Simulation summary

| crystal | space group | system | theory | remark | result |
|---|---|---|---|---|---|
| Ti8C4Bi | C2/m | - | r2SCAN meta-GGA | - | DOS(E_F) 0.52 per eV per atom |
| BaZn2Al2 | I4/mmm | - | r2SCAN meta-GGA | - | average volume per atom 22.8 Å³/atom |
| Sr2CaO3 | Fddd | - | r2SCAN meta-GGA | - | effective mass of holes in the b direction 1.1 mₑ; m_h* (∥ c) 1.7 mₑ; m*_h,a 1.7 mₑ |
| KTl2VF6 | P21/c | - | r²SCAN+U | - | site-projected magnetic moment of V 1.53 μ_B |
| cubic HfW2O8(100) | - | 2 O termination above O and W, from the bulk band edges | r2SCAN meta-GGA | - | surface ionisation energy 9.37 eV |
| Be7NiAl8Si8N24 | P1 | - | r2SCAN meta-GGA | - | shear modulus μ 135 GPa; modulus of elasticity 336 GPa |
| Ag3SnSe3 | R-3 | - | HISS | doubtful: the cell's symmetry or starting geometry may have kept it from a lower structure | density of states within about 0.4 eV of the Fermi energy 0.291 states/eV per atom |
| HfCu4Ga | F-43m | - | PBEsol+SOC | - | heat of formation -0.14 eV atom⁻¹ |